{"compound": "Y4C2Te", "space_group": "R-3m", "method": "PET-MAD-S 1.6 (machine-learned potential)", "unit cell volume (hexagonal axes, 21 atoms) [Å³]": 488.1}
{"compound": "rhombohedral AgHF2 (silver bifluoride)", "space_group": "R-3m", "method": "PET-OMAD-S (machine-learned potential)", "unit cell volume (hexagonal axes, 12 atoms) [Å³]": 165.7, "volume per atom [Å³]": 13.81}
{"compound": "orthorhombic B5AsP4", "space_group": "C2221", "method": "r2SCAN+rVV10", "unit cell volume (Z = 4) [Å³]": 480.0}
{"compound": "CsPbBiI6", "space_group": "P312", "method": "PET-MAD-S 1.6 (machine-learned potential)", "unit cell volume (Z = 1) [Å³]": 487.5}
{"compound": "WC-type tantalum nitride", "method": "DFT-PBEsol", "unit cell volume (Z = 1) [Å³]": 21.30, "volume per atom [Å³]": 10.65}
{"compound": "hexagonal Sc2Ru12P7", "space_group": "P-6", "method": "DFT-r2SCAN", "unit cell volume [Å³]": 290.6, "number of formula units Z": 1}
{"compound": "tetragonal Mo2CrB2H", "space_group": "P4/mbm", "method": "DFT-r2SCAN", "unit cell volume (Z = 2) [Å³]": 110.6}
{"compound": "cubic YSF (yttrium fluorosulfide)", "space_group": "P213", "method": "r2SCAN+D4", "unit cell volume (12 atoms) [Å³]": 224.6}
{"compound": "Al4AsSb3", "space_group": "P3m1", "method": "DFT (LDA)", "unit cell volume [Å³]": 214.6, "number of formula units Z": 1}
{"compound": "hexagonal SrCaNi4Si2", "space_group": "P-6m2", "method": "DFT-r2SCAN", "unit cell volume [Å³]": 140.0, "number of formula units Z": 1, "volume per atom [Å³]": 17.50}
{"compound": "trigonal Cu2ZrP2", "space_group": "P-3m1", "method": "DFT-r2SCAN", "unit cell volume [Å³]": 77.03, "number of atoms in the cell": 5, "volume per atom [Å³]": 15.41}
{"compound": "tetragonal NaCuB2Te4", "space_group": "I422", "method": "DFT-PBE", "unit cell volume (Z = 2) [Å³]": 374.6, "volume per atom [Å³]": 23.41}
{"compound": "orthorhombic Pa2OsSi2", "space_group": "Immm", "method": "DFT-r2SCAN", "unit cell volume [Å³]": 188.2, "number of formula units Z": 2, "volume per atom [Å³]": 18.82}
{"compound": "trigonal In2GeF6", "space_group": "P-3m1", "method": "DFT-r2SCAN", "unit cell volume [Å³]": 142.9, "number of formula units Z": 1}
{"compound": "tephroite (manganese orthosilicate)", "method": "PBE0", "unit cell volume [Å³]": 324.8, "number of formula units Z": 4, "volume per atom [Å³]": 11.60}
{"compound": "AgCuMn2O4", "space_group": "P-6m2", "method": "DFT-PBEsol", "remark": "not the ground state", "unit cell volume (8 atoms) [Å³]": 93.04}